Computed values

We ran HSE06 on Bi3W4P3S8 [P3] and found that its calculated lowest direct bandgap is 1.70 eV.

When BiNF3 [C2/c] is calculated with r2SCAN, the shortest N–N bond length is 1.09 Å and the nearest-neighbour Bi–F distance is 2.08 Å.

When LiCm5S8 [I-4] is calculated with r2SCAN, the nearest-neighbour Li–S distance is 2.77 Å and the Cm–S nearest-neighbor distance is 2.79 Å.

We ran HSE06 on NaSnGaF6 [P312] and found that its electron effective mass m* is 0.65 m0.

We ran r2SCAN+rVV10 on KNaSrBr4 [Imma] and found that its nearest-neighbour Na–Br distance is 2.91 Å, its nearest-neighbour Sr–Br distance is 2.99 Å and its nearest-neighbour K–Br distance is 3.14 Å.

When zinc carbide [P4_2/mnm] is calculated with r2SCAN, the total magnetic moment per atom is 0.0 Bohr magnetons per atom.

When the Mo(110) (Im-3m)/W(110) (Im-3m) interface is calculated with r2SCAN+rVV10, the ideal work of separation is 7.22 J/m², the shortest distance across the interface is 2.72 Å and the work function of Mo minus that of W is -0.316 eV.

We ran r2SCAN with HSE06 band edges on the W self-interstitial (W_{i}) in wurtzite-derived Zn3WN4 (in equilibrium with the host's decomposition products) and found that its charge-state +2 formation energy (EF at the VB maximum) is 2.80 eV and its charge-state +1 formation energy (EF at the VB maximum) is 4.94 eV.

When mobile electrons in BaCa2S3 [P-3m1] is calculated with r2SCAN with spin–orbit coupling, the maximum S²σ/τ at 300 K is 11 ×10¹⁰ W/(m K² s), the maximum S²σ/τ at 600 K is 29 ×10¹⁰ W/(m K² s) and the maximum S²σ/τ at 900 K is 49 ×10¹⁰ W/(m K² s).

When K7N12Cl [R-3] is calculated with r2SCAN, the 3p orbital population per K atom (occupied states) is 6.0, the occupied K 3p band center relative to the Fermi level is -15.64 eV, the 2p orbital population per N atom (occupied states) is 3.4, the occupied N 2p band center relative to the Fermi level is -7.41 eV, the 3p orbital population per Cl atom (occupied states) is 5.8 and the occupied Cl 3p band center relative to the Fermi level is -5.32 eV.

When NdAu2In [Fm-3m] is calculated with r2SCAN, the unscreened free-carrier plasma energy ħω_p is 5.81 eV, the lowest plasmon energy is 12.06 eV, the plasmonic quality factor −ε1/ε2 at 633 nm is 1.4, the αs (opaque sample) is 30 %, the visible transmittance T_vis at a film thickness of 10 nm is 40 % and the average interband contribution to Im(ε) in the 800–2500 nm range is 47.

We ran HSE06 on B1 lithium chloride and found that its highest Γ-point phonon frequency including LO-TO splitting is 396 cm-1 and its ωLO(Γ) is 396 cm-1. As measured, it has a zone-centre LO phonon of 398 cm⁻¹ (NaCl type, infrared reflectivity oscillator fit).